First-principles data

compound, space group, theory, result
rhombohedral Ba2AuAl6Si4, "R-3m, #166", r²SCAN, average Bader charge of Ba 1.23 e; average Bader charge of Au -3.71 e; average Bader charge of Al 1.80 e; average Bader charge of Si -2.39 e
orthorhombic Sc2Ga3Sn3, "Pmmm, #47", r²SCAN, average Bader charge of Sc 1.45 e; average Bader charge of Ga -0.46 e; average Bader charge of Sn -0.50 e
Rb2InNp3O12, C2/m, r2SCAN+U, average Bader charge of Rb 0.93 e; average Bader charge of In 2.06 e; average Bader charge of Np 2.91 e; average Bader charge of O -1.05 e
monoclinic C6H17Ag2N3O5S2, "P2_1, #4", r2SCAN+rVV10, average Bader charge of Ag 0.39 e; average Bader charge of C 0.67 e; average Bader charge of O -1.28 e; average Bader charge of N -1.17 e; average Bader charge of H 0.35 e; average Bader charge of S -0.42 e
orthorhombic Y5Bi3, "Pnma, #62", r2SCAN+rVV10, average Bader charge of Y 1.20 e; average Bader charge of Bi -2.00 e
orthorhombic Ag2SnTe2Se, "Cmc2_1, #36", r2SCAN+rVV10, average Bader charge of Ag 0.19 e; average Bader charge of Sn 0.98 e; average Bader charge of Te -0.35 e; average Bader charge of Se -0.67 e
orthorhombic AgScF4, "Cmmm, #65", r²SCAN, average Bader charge of Ag 0.82 e; average Bader charge of Sc 2.24 e; average Bader charge of F -0.77 e
tetragonal Sc5RhIn4, "P4/mmm, #123", r²SCAN, average Bader charge of Sc 1.34 e; average Bader charge of Rh -1.85 e; average Bader charge of In -1.22 e
Zr2Co2Si, C2/c, r²SCAN, average Bader charge of Zr 1.46 e; average Bader charge of Co -1.19 e; average Bader charge of Si -0.54 e
orthorhombic Li3Y3ZrO8, "C222, #21", r²SCAN, average Bader charge of Li 0.90 e; average Bader charge of Y 2.20 e; average Bader charge of Zr 2.64 e; average Bader charge of O -1.49 e
tetragonal Hf2CoPdCu2Al2, "P-4m2, #115", r²SCAN, average Bader charge of Hf 1.53 e; average Bader charge of Co -1.43 e; average Bader charge of Pd -1.84 e; average Bader charge of Cu -1.00 e; average Bader charge of Al 1.10 e
tetragonal YPt2Zn9, "I4_1/amd, #141", r²SCAN, average Bader charge of Y 1.71 e; average Bader charge of Pt -1.25 e; average Bader charge of Zn 0.09 e
triclinic TaTeO5, "P1, #1", r²SCAN, average Bader charge of Ta 3.03 e; average Bader charge of Te 3.05 e; average Bader charge of O -1.22 e
rhombohedral Ag6NpCl12, "R-3, #148", r2SCAN+U, average Bader charge of Ag 0.73 e; average Bader charge of Np 2.35 e; average Bader charge of Cl -0.56 e
rhombohedral Y3Zn8In, "R3m, #160", r²SCAN, average Bader charge of Y 1.48 e; average Bader charge of Zn -0.53 e; average Bader charge of In -0.19 e
K3Bi3USe8, R-3m, r2SCAN+rVV10, average Bader charge of K 0.81 e; average Bader charge of Bi 1.20 e; average Bader charge of U 1.98 e; average Bader charge of Se -1.00 e